Q: What does r2SCAN+rVV10 give for CeSe3Tl2 (space group C2/m)?
A: The unit cell volume is 726.5 Å³ and the number of atoms in the cell is 24.

Task: estimate the PBE result for O6Si2Sn (space group C2).
Answer: unit cell volume 267.4 Å³ and number of formula units Z 2

Task: estimate the PBE+D3 result for ordered GaP0.2Sb0.8 (space group R3m).
Answer: unit cell volume (hexagonal axes, 30 atoms) 832.2 Å³

Q: What does MACE-MPA-0 (machine-learned potential) give for Hf3WN4 (space group Cmmm)?
A: The unit cell volume is 180.9 Å³ and the number of atoms in the cell is 16.

Task: estimate the MACE-MPA-0 (machine-learned potential) result for Au2BaSe4Si (space group I222).
Answer: unit cell volume (Z = 2) 464.2 Å³

Task: estimate the PBEsol result for CuNi2Sn (space group P6_3/mmc).
Answer: unit cell volume 109.2 Å³ and number of formula units Z 2

Task: estimate the r2SCAN+U+rVV10 result for Mn2O7W (space group P-1).
Answer: unit cell volume (Z = 2) 198.8 Å³

Q: What does PBEsol give for TiMo2C2 (space group R-3m)?
A: The unit cell volume (hexagonal axes, Z = 3) is 168.5 Å³ and the volume per atom is 11.23 Å³.